trigonal CaPb2S3 (P-3m1, trigonal) was studied in r²SCAN, where its electronic part of the relative permittivity (ε_el) equals 8.36, its lowest zone-center optical phonon frequency equals 43 cm-1, its highest phonon frequency at Γ with the non-analytical term correction equals 301 cm-1 and its mean wavenumber of the polar vibrational modes equals 74 cm-1.

Within r²SCAN, LiBiSe2 (R-3m) is found to have an electronic part of the relative permittivity (ε_el) of 10.73.